Computed values

With PBE, we obtain for SrMo6S8 (R-3) a total magnetic moment of 0.00 μB/formula unit.